Simulation summary

| formula | symmetry | system | theory | substitution energy [eV] |
|---|---|---|---|---|
| Mg<sub>3</sub>Pt<sub>12</sub>Bi | P4/mmm | Pt-site Ni (site 3 of 5), substituted fraction x = 1/24 | DFT (PBEsol) | 0.52 |
| Si<sub>5</sub>C<sub>7</sub> | Pmm2 | Si-site Bi (site 4 of 5), substituted fraction x = 1/20 | PET-OMAD-S (machine-learned potential) | 6.33 |
| Ti3Se4 | P63/m | Mo substituting for Ti, 1 in 12 | DFT (PBEsol) | 1.93 |
| ordered CsCl<sub>0.75</sub>Br<sub>0.25</sub> | Cmmm | Cl-site Se (site 2 of 2), substituted fraction x = 1/12 | HSE06 hybrid DFT | 3.07 |